Calculated properties

* Ca2CuPd (space group P21/m), (10-1) surface, outermost layer Cu, subsurface Ca: r²SCAN outer atoms move out from slab middle (Cu) -0.20 Å
* Ba2CeO6Pt (space group Fm-3m): HSE calculated least direct gap 3.23 eV
* Hg3O12SrTi4 (space group R3): r²SCAN shear modulus 67 GPa, Young's modulus 176 GPa
* Ag2CdS2Se2Si (space group C2), Ag_i migration, ion charge: 1, path: the easiest: HSE06 on a learned potential's paths migration barrier 0.11 eV
* GeSc5Te4 (space group I4/m): GGA-PBEsol formation energy -1.16 eV per atom
* α-quartz germanium(IV) oxide (space group P3121), Hf–vacancy complex (HfGe–VGe): HSE (remark: the host may rearrange around Hf_Ge–v_Ge(+1); v_Ge can rearrange into a lower defect) binding energy (positive if they attract) (Hf_Ge(+1) + v_Ge(0) → Hf_Ge–v_Ge(+1)) 2.20 eV
* a-Hf23.2Ta4Zr3.3La2.6O66.9: r2SCAN+rVV10 (remark: a learned potential made the glass; this method failed its lab check; its conductivities tend to be low) Allen-Feldman thermal conductivity (100 K) 0.406 W/(m K), Allen-Feldman thermal conductivity (150 K) 0.559 W/(m K), Allen-Feldman thermal conductivity (200 K) 0.676 W/(m K), Allen-Feldman thermal conductivity (250 K) 0.762 W/(m K), Allen-Feldman thermal conductivity (400 K) 0.902 W/(m K), Allen-Feldman thermal conductivity (500 K) 0.946 W/(m K)
* AuPdTi2 (space group P4/mmm): r²SCAN sizes of spin moments (with spin-orbit coupling, Ti) 0.76 μB
* 1L-SnSe/Rh (100) interface: r2SCAN+rVV10 (remark: the sheet didn't stay whole) unrelaxed work of separation 3.19 J/m², spacing 1.95 Å, work function of the contact 5.20 eV, change of vacuum level on adding the sheet -1.20 eV
* Si2C (space group I41/amd), (110) surface, 8.0 Å film: Tersoff (force field) surface energy 2.62 J/m²
* C4Eu8I9N7 (space group P3m1): r2SCAN+rVV10 electron mass (in the ab plane) 2.3 m_e, electron mass (along c) 1.6 m_e
* CeU4CN4 (space group R-3m): r²SCAN electrons per atom (filled shells, Ce 5d) 1.8, band centre from the Fermi level (filled shells, Ce 5d) -2.53 eV, electrons per atom (filled shells, Ce 4f) 1.0, band centre from the Fermi level (filled shells, Ce 4f) -1.01 eV, electrons per atom (filled shells, U 6d) 2.1, band centre from the Fermi level (filled shells, U 6d) -2.81 eV
* DyIr2Si2 (space group I4/mmm), (001) surface: r²SCAN work function 2.89 eV
* BBe2CuS4 (space group Pnma), (100) surface: r2SCAN+rVV10 surface energy 0.65 J/m²
* BaPtZn (space group P63/mmc): PET-OMat-S (machine-learned potential) shear modulus (Hill average) 15.38 GPa, Young's modulus (Hill average) 41.83 GPa, elastic constant C11 80.51 GPa, elastic constant C12 58.04 GPa, elastic constant C13 34.10 GPa, elastic constant C33 55.96 GPa
* Cu2LiP2Y (space group P-3m1), holes: r2SCAN + SOC (remark: The undoped crystal's own electrons and holes change the coefficient by 10 μV/K or more up to 10²⁰ per cm³ at 300 K, up to 10²¹ at 600 K and up to 10²¹ at 900 K, and the second set's often at heavier doping and lower temperature too. Those values, of which some even have their sign reversed, hang on the overlap, and on giving electrons and holes the same relaxation time. r2SCAN can close a real gap. HSE06 gives these bands no gap) Seebeck coefficient at 300 K (doping 1e+18 per cm³) -8 μV/K, Seebeck coefficient at 300 K (doping 1e+19 per cm³) -8 μV/K, Seebeck coefficient at 300 K (doping 1e+20 per cm³) -7 μV/K, Seebeck coefficient at 300 K (doping 1e+21 per cm³) 22 μV/K